First-principles data

## Sc4SiGeTe2 (P2/m)
MACE-MPA-0 (machine-learned potential) results
remark: without LO-TO splitting
ω_max(Γ): 302 cm-1

## monoclinic BiSb3O9 (P21/m), Si dopant on a Sb site, 4f site at (0.47, 0.01, 0.7)
HSE06 results
acceptor ionization energy (0/-1): 0.89 eV
(0/-1) acceptor level below the conduction band: 2.80 eV

## Pr2ZrSe5 (Pnma)
r2SCAN results
remark: 4f levels left out
energy above the hull (EAH): 0.0 meV/atom
density: 6.38 g/cm3

## La2Ir4AgGe3 (P-4m2)
r2SCAN results
unscreened Drude ħω_p: 3.26 eV
unscreened plasma energy (minimum over polarisation directions): 2.41 eV
ħω of the lowest plasmon: 14.44 eV
solar absorptance αs (opaque): 46 %
daylight transmission at 10 nm thickness: 25 %
energy width ΔE of the hyperbolic window: 0.00 eV

## cubic Nb-V-W compound NbV2W (Fm-3m)
r2SCAN results
real permittivity ε′ at 633 nm: 5.4
dielectric loss factor ε″ at 633 nm wavelength: 26

## La2PtGe3 (P6/mmm)
r2SCAN results
volume: 23 Å^3/atom

## Ba0.5Sr0.5Sn0.5Ti0.5O3/BaTiO3 heterostructure, pseudomorphic on SrZrO3(001)
a dielectric-dependent hybrid+SOC results
remark: this method failed a lab check: barrier for electrons
band offset CBM(BaTiO3) − CBM(Ba0.5Sr0.5Sn0.5Ti0.5O3): -1.32 eV

## tetragonal Y-Zr-Cu compound YZrCu (P4/nmm)
r2SCAN results
unscreened Drude ħω_p: 2.08 eV
unscreened plasma energy (minimum over polarisation directions): 1.72 eV
ħω of the lowest plasmon: 6.59 eV
plasmonic quality factor −ε1/ε2 at 633 nm: 0.29
solar absorptance αs (opaque): 45 %
daylight transmission at 10 nm thickness: 30 %